DFT results

tetragonal AgAuSn4 in No. 119 was studied in r2SCAN, where its real part of the dielectric function at 633 nm equals -35 and its absorptive part ε_2 of the complex permittivity for 633 nm light equals 21.